Formula, Space group, System, Theory, Remark, Surface energy [J/m²]
Y5PtBi2 (100) surface, Pnma, "Y-terminated, with Y and 2 Bi beneath", r²SCAN+rVV10, -, 1.11
Ta20N19 (10-11) surface, R-3m, -, r2SCAN, -, 2.98
YFe5B2 (130) surface, Immm, -, r2SCAN, -, 2.45
Ta13W3 (111) surface, Amm2, -, r²SCAN+rVV10, -, 3.05
Li2Sr3Ge3 (130) surface, Cmcm, -, r²SCAN+rVV10, -, 0.76
TaV2O4F2 (211) surface, P42/mnm, -, r2SCAN, -, 1.07
Ag3GeTe4, I-42m, (116) surface, r²SCAN+rVV10, -, 0.43
Ta5Nb2Ni6 (10-11) surface, R-3m, 4.2 Å thin film, HSE06, doubtful: it includes the strain energy of another functional's geometry, 2.78
Sc6Ni2In (111) surface, Immm, without spin polarization, r2SCAN, -, 1.42
MnHP2O7 (001) surface, P21/c, "Mn-terminated, with HO4 beneath", r²SCAN+U, -, 0.61
Cu2GeTe2Se (010) surface, Imm2, -, r2SCAN, -, 0.30
Al2GeS, I-42d, (110) surface, r2SCAN, -, 0.77
Mg3MoO6 (10-17) surface, R3, -, r²SCAN+rVV10, -, 1.31
BaIr4Bi12 (100) surface, Im-3, -, r2SCAN, -, 0.59
Ta2As (100) surface, Pnnm, "terminated by a half layer of As, with TaAs, Ta, Ta, Ta2As, Ta, Ta, Ta2As, Ta, Ta, TaAs and 2 As beneath", r2SCAN, -, 1.60
SrBeF4, I41/a, (001) surface, r2SCAN, -, 0.52